Computed values

K3Na3Cd3Sn2PbS12 (space group C2, No. 5) by LDA (remark: doubtful: it includes the strain energy of another functional's geometry) => excess enthalpy over a mechanical mixture of I-4 KNaCdSnS4 and I-4 KNaCdPbS4 0.170 meV/atom